Q: What does r2SCAN give for amorphous 63.9Al2O3–36.1ZrO2 (mol%) (remark: a learned potential made the glass)?
A: The static dielectric constant is 12.597.

Q: What does r2SCAN give for amorphous 44.6B2O3–46.2SiO2–9.2Y2O3 (mol%) (remark: a learned potential made the glass)?
A: The static dielectric constant is 5.344.

Task: estimate the r2SCAN result for amorphous 74.3SiO2–8.6P2O5–11.4CaO–5.7Y2O3 (mol%) (remark: a learned potential made the glass).
Answer: static dielectric constant 5.526

Q: What does r2SCAN give for amorphous Si64H36 at 2.053 g/cm³ (remark: a learned potential made the glass)?
A: The static dielectric constant is 11.007.

Task: estimate the r2SCAN result for amorphous 71TiO2–29PbO (mol%) (remark: a learned potential made the glass).
Answer: static dielectric constant 28.6

Q: What does r2SCAN give for amorphous 62Al2O3–23.1P2O5–14.8SiO2 (mol%) (remark: a learned potential made the glass)?
A: The static dielectric constant is 5.707.

Task: estimate the r2SCAN result for amorphous 77.5HfO2–9.6Y2O3–10.1SiO2–2.8Al2O3 (mol%) (remark: a learned potential made the glass).
Answer: static dielectric constant 17.260

Task: estimate the r2SCAN result for amorphous Si0.7Al0.3O0.457N0.928 (remark: a learned potential made the glass).
Answer: static dielectric constant 8.17

Q: What does r2SCAN give for amorphous Si56C31H7O6 (ρ = 2.171 g/cm³) (remark: a learned potential made the glass)?
A: The static dielectric constant is 13.178.

Q: What does r2SCAN give for amorphous Ge30Si11Te51S8 (remark: a learned potential made the glass)?
A: The static dielectric constant is 18.982.

Task: estimate the r2SCAN result for amorphous Al78Si22 oxide (remark: a learned potential made the glass).
Answer: static dielectric constant 7.73

Task: estimate the r2SCAN result for amorphous 27B2O3–54SiO2–19Al2O3 (mol%) (remark: a learned potential made the glass).
Answer: static dielectric constant 4.169

Task: estimate the r2SCAN result for amorphous 60.1HfO2–26.6La2O3–13.3Ta2O5 (mol%) (remark: a learned potential made the glass).
Answer: static dielectric constant 21.006

Q: What does r2SCAN give for amorphous 32.9La2O3–57.1HfO2–10Sc2O3 (mol%) (remark: a learned potential made the glass)?
A: The static dielectric constant is 21.629.

Q: What does r2SCAN give for amorphous Ge49Sn13Se38 (remark: a learned potential made the glass)?
A: The static dielectric constant is 26.698.

Q: What does r2SCAN give for amorphous 40.7HfO2–19.8Al2O3–39.5ZrO2 (mol%) (remark: a learned potential made the glass)?
A: The static dielectric constant is 16.6.